Simulation summary

O7Ru2Y2 pyrochlore, point defect V_{Y}^0, Y-rich / r2SCAN meta-GGA / formation enthalpy 9.20 eV
tetragonal AsCu4LaP2 (space group P4/nmm, #129), point defect Cu_{i}^0, 32-site supercell, all Δμ = 0 relative to the elemental phases / r2SCAN+D3(BJ)-ATM / formation enthalpy 0.92 eV
rhombohedral BKO2 (space group R-3c, #167), point defect V_{O}^0 (4-fold site), 48-site supercell, all Δμ = 0 relative to the elemental phases / r2SCAN meta-GGA / formation enthalpy 5.74 eV
orthorhombic AgAl8Ni6Pt (space group Cmmm, #65), point defect Ag_{Ni}^0 (site 3 of 3), 32-site supercell, all Δμ = 0 relative to the elemental phases / HSE06 hybrid DFT (remark: doubtful: it includes the strain energy of another functional's geometry) / formation enthalpy 1.72 eV
Ga5Al7 (space group C2/m), neutral Al vacancy (next to 8 Al and 4 Ga), 36-atom cell, Al-rich / PET-OMat-S (machine-learned potential) / formation enthalpy 0.15 eV
triclinic ordered Mg0.8Zn0.2In (space group P-1, #2), point defect V_{In}^0 (next to 4 In, 7 Mg and 1 Zn), 30-site supercell, all Δμ = 0 relative to the elemental phases / DFT (PBEsol) / formation enthalpy 0.71 eV
cubic Ba2O6SnZr (space group Fm-3m, #225), point defect V_{O}^0, O-rich / r2SCAN meta-GGA / formation enthalpy 5.15 eV
monoclinic C3Si2 (space group Cm, #8), point defect V_{C}^0 (site 3 of 6), silicon-rich, 50 atoms/cell / vdW-DF3-opt1 / formation enthalpy 3.68 eV
MgWPd6 (space group P4/mmm), neutral Mg-on-W antisite, 32-atom cell, from the pure elements / r2SCAN meta-GGA / formation enthalpy -2.17 eV
ZnSn2 (space group Fm-3m), neutral Sn vacancy, 24-atom cell, Sn-rich / DFT (PBEsol) (remark: doubtful) / formation enthalpy 0.80 eV
orthorhombic Mn5N4O (space group Immm, #71), point defect V_{Mn}^0, Mn-rich chemical potentials, position 4i, (x, y, z) = (0, 0, 0.39) / r2SCAN meta-GGA / formation enthalpy 1.28 eV